formula; space group; case; theory; remark; substitutional energy [eV]
CsTlI4; P21/c; Cl substituting for I (3-fold site), 1 in 16; r²SCAN; -; -0.49
BiAg₅Mg₄; P4/mmm; Mn_Bi center, site fraction 1/4; MACE-MPA-0 (machine-learned potential); -; 0.52
ZnCdSSe; Pmn2₁; As_Se center, site fraction 1/8; HSE; doubtful: it includes the strain energy of another functional's geometry; 2.78
RuMoNb₃; C2/c; W_Mo center, site fraction 1/6; MS1; doubtful: it includes the strain energy of another functional's geometry; 0.27